Calculated properties

Compound  Symmetry  Case  Functional  Migration barrier for interstitial H along the easiest path, by HSE06 [eV]
HfSiO4  I41/amd  ion: H, by: interstitial, directions: 1  a search for hops corrected in HSE06 (with a learned potential, which alone relaxed some or all structures)  0.39